First-principles data

formula  space group  system  method  remark  result  experiment
AgAlTeS  Cc  -  r²SCAN+rVV10  -  electron effective mass at 26° from the normal to the ab plane 0.18 m_0; electron effective mass along a direction 26° from [100] 0.20 m_0; effective electron mass in the b direction 0.20 m_0  -
Be$_4$S$_3$O  P-43m  -  HSE06  -  mean atomic volume 12.1 A^3/atom  -
NaAlSe$_2$O$_8$  C2/m  -  r2SCAN  -  bulk modulus B 47 GPa  -
In$_2$Ni$_6$N  Fm-3m  -  r2SCAN  -  stiffness coefficient c$_{11}$ 223 GPa; stiffness coefficient c$_{12}$ 153 GPa; stiffness coefficient c$_{44}$ 75.8 GPa  -
C$_{15}$H$_{10}$ClFO$_2$S  P-1  -  r²SCAN+rVV10 shifted to the HSE06 gap  -  absorption threshold for vertical transitions at α = 1 μm⁻¹ 3.55 eV; calculated E$_{onset}$ − E$_g$ 0.19 eV; absorption threshold for vertical transitions at α = 10 μm⁻¹ 3.61 eV; direct optical absorption coefficient α at λ = 589 nm 0.00 per μm; ideal solar cell efficiency η (thickness L = 0.5 μm, direct absorption) 1.3 %  -
InP  F-43m  Sn migration by the interstitial mechanism, zinc-blende, charge 0  r2SCAN  -  migration barrier for 3D percolation 0.84 eV  -
InSi  Cmcm  -  PET-MAD-S 1.6 (machine-learned potential)  -  mean atomic volume 22.1 A^3/atom  -
AgY$_6$Te$_3$Se$_2$  C2/m  -  r²SCAN+rVV10  -  interband part of Im ε(ω) at a photon energy of 3 eV 4.3; interband part of Im ε(ω) at a photon energy of 5 eV 7.9  -
amorphous La51Al49 oxynitride with 12% N  -  -  r2SCAN  a learned potential made the glass  zero-frequency dielectric constant 17.4  -
Sc$_5$Si$_3$  P6$_3$/mcm  lead at the silicon position, 1/12 substitution  rMS-RPBEl  doubtful: it includes the strain energy of another functional's geometry  substitution energy 0.83 eV  -
BiTeO$_4$  C2  vacant oxygen site, 4c (0.1, 0.3, 0.36)  DD-RSH-CAM  -  (0/2+) thermodynamic transition level above the valence band edge 2.13 eV; (0/2+) thermodynamic transition level below the conduction band edge 2.34 eV  -
DyGe2Pd2  I4/mmm, #139  -  r2SCAN  -  N(E$_F$) 0.46 per eV per atom  -
NaCu2NbS4  Ama2  -  r2SCAN  signs depend on the cell's orientation  d31 coefficient for second-harmonic generation 8.32 pm/V; d32 coefficient for second-harmonic generation -6.43 pm/V; d33 coefficient for second-harmonic generation -0.81 pm/V  -
NpSr$_2$NaO$_6$  P2$_1$/c  -  r2SCAN  -  electron DOS mass m$_{de}$ 46 m_0; effective density of states for electrons at room temperature 7.9e+21 per cm³; CB1–CB2 separation 0.00 eV; hole eff. mass 5.7 m_0; density of states effective mass of holes 9.9 m_0; N$_v$ at room temperature 7.8e+20 per cm³  -
Pt$_3$Co$_2$V$_3$  Pmmm  -  r2SCAN  -  plasma frequency ω$_p$ 2.97 eV; RMS Fermi velocity 2.52 ×10⁵ m/s; ρ$_0$ × λ 15.7 ×10⁻¹⁶ Ω m²; minimum plasma frequency 2.91 eV; largest intraband plasma frequency 3.01 eV; best-axis ρλ 15.4 ×10⁻¹⁶ Ω m²  -
BiSb2S5  C2  -  r²SCAN+rVV10  -  magnetic moment per atom 0.00 μB/atom  -
SnAl$_4$BaTe$_8$  C2  -  r2SCAN  -  density 4.70 g cm⁻³; decomposition energy (negative if stable) 39 meV per atom; atomization energy per atom 3.45 eV atom⁻¹  -
CoSbS  Pbca  N on S's site, in the growth that favours it most  r²SCAN with HSE06 band edges  -  defect formation energy E^f for a mid-gap Fermi level 3.55 eV  -
K3LiP2O7  C2221  (010) surface, ending in Li over half a plane of K and 2 O, from the bulk band edges  r2SCAN  -  surface ionization energy 4.97 eV  -
ZrNi2Ge3  I4/mmm  (101) surface, 7.7 Å film  rev-vdW-DF2  -  E$_{vac}$ − E$_F$ 4.88 eV  -
CuK$_3$Cs$_2$As$_2$  P6$_3$/mmc  -  r²SCAN+rVV10  -  first-neighbor distance r(Cu–As) 2.30 Å; first-neighbor distance r(K–Cu) 3.33 Å; first-neighbor distance r(K–As) 3.35 Å; first-neighbor distance r(Cs–As) 3.73 Å  -
Al$_3$Ag  Pmmn  -  r2SCAN  -  stiffness coefficient c$_{11}$ 161 GPa; stiffness coefficient c$_{12}$ 66.7 GPa; stiffness coefficient c$_{13}$ 63.7 GPa; stiffness coefficient c$_{22}$ 163 GPa; stiffness coefficient c$_{23}$ 64.8 GPa; stiffness coefficient c$_{33}$ 179 GPa  -
Rb$_2$TeS$_4$  C2  -  r²SCAN+rVV10  -  mean atomic volume 33.2 A^3/atom  -
magnesium oxide (100) [Fm-3m]/gallium arsenide (100) [F-43m] heterojunction, coincidence cell 2  -  -  r²SCAN+rVV10 with HSE06 band edges  -  E$_v$(MgO) - E$_v$(GaAs) -3.10 eV; E$_c$(MgO) - E$_c$(GaAs) 2.29 eV  the interface of GaAs with MgO: valence band offset = 4.2 eV (GaAs's edge is the higher, n-type GaAs), conduction band offset = 2.2 eV (MgO's edge is the higher, n-type GaAs)
Ce15B8N25  R-3c  -  HSEsol  -  magnetic moment per atom 0.19 μB/atom  -
CoNbSi  F-43m  -  PET-OMAD-S (machine-learned potential)  -  mean atomic volume 14.4 A^3/atom  -
Bi$_3$LuSr$_3$  Pnma  -  perturbation theory (r²SCAN)  -  high-frequency dielectric constant used as input to AMSET 9.4  -
CuCo$_3$  P-6m2  palladium at the copper position, 25% Pd doping  PBEsol+DMFT  -  maximum long-time d-shell magnetic moment in the paramagnetic phase 1.229 μB; largest instantaneous d-shell magnetic moment 1.728 μB  -
Si$_7$Ge$_2$Sn$_5$  R3m  at a pressure of 1 GPa  HSE06  -  calculated energy band gap 0.45 eV  -
KCsSe  P4$_2$/mmc  -  PBEsol  -  mean atomic volume 43.1 A^3/atom  -
SnGaAgS$_4$  I-4  calculated at 600 K  r²SCAN+rVV10  -  intragranular κ$_{lat}$ along the a axis (grain size 100 nm) 0.84 W m-1 K-1; intragranular κ$_{lat}$ along the b axis (grain size 100 nm) 0.84 W m-1 K-1; lattice thermal conductivity along the c axis within a single 100 nm grain 0.91 W m-1 K-1  -
Ta$_2$Te$_3$  C2/m  -  r²SCAN+rVV10  -  r2SCAN+rVV10 work of adhesion to MgO(001) 0.34 J m-2; interfacial energy with MgO(001) (r2SCAN+rVV10) 1.11 J m-2  -